First-principles data

| crystal | space group | case | functional | remark | E_ZPL (hole capture, initial charge 0) [eV] | Franck–Condon relaxation energy on hole trapping by the 0 charge state [eV] | mean energy of the phonons coupled to hole capture by a centre of charge 0 [meV] | S (Huang–Rhys, lower bound) for h⁺ capture at q = 0 | classical barrier for nonradiative hole capture in charge state 0 [eV] | PL band maximum ħω_max for radiative capture of a VBM hole in charge state 0 [eV] |
|---|---|---|---|---|---|---|---|---|---|---|
| ScAlO3 perovskite | Pnma | F on O's site, site 4c at 0.46 0.25 0.62 | r²SCAN with HSE06 band edges | further charges may be stable | 5.61 | 0.97 | 73 | 13.3 | 5.55 | 4.64 |